First-principles data

formula & symmetry & system & functional & result & lab value \\
\hline
CMoSiW & P3m1 & - & PET-MAD-S 1.6 (machine-learned potential) & heat of formation -0.14 eV/atom & - \\
In2NCl & - & sheet & GGA-PBE & hole effective mass m$_h$* harmonically averaged over directions 0.200 mₑ & - \\
B$_3$N$_3$O$_4$Si$_2$ & Cm & - & r²SCAN & crystal density 2.17 g/cm^3; formation energy with respect to competing phases 44 meV/atom; energy of cohesion 6.63 eV/atom & - \\
CuNb$_2$Ru & P4/mmm & - & PW91 & cell volume per atom 15.8 Å³/atom & - \\
CNO$_2$Ti$_4$ & R-3m & - & r²SCAN & crystal density 5.26 g/cm^3; formation energy with respect to competing phases 23 meV/atom; energy of cohesion 6.75 eV/atom; DOS at the Fermi level 0.46 per eV per atom & - \\
rock-salt ScSb & Fm-3m & at 3 GPa & DFT-LDA & theoretical energy gap 0.00 eV & - \\
ZrO2 & P42/nmc & - & r²SCANh & theoretical direct gap E$_g$^dir 5.62 eV; crystal density 6.09 g/cm^3; formation energy with respect to competing phases 26 meV/atom & density 6.1 g/cm³ (tetragonal); ZrO2 (tetragonal, P42/nmc): smallest direct gap 5.87 eV (film, nanostructure, 5 nm layers in Al2O3 nanolaminate, Al2O3 absorption subtracted, optical transmission and reflection) \\
hulsite (BFe$_3$O$_5$) & - & - & r²SCAN & crystal density 4.85 g/cm^3; formation energy with respect to competing phases 13 meV/atom; energy of cohesion 5.64 eV/atom; DOS at the Fermi level 0.27 per eV per atom & BFe3O5 (paigeite, Pbam): density 4.7 g/cm³ \\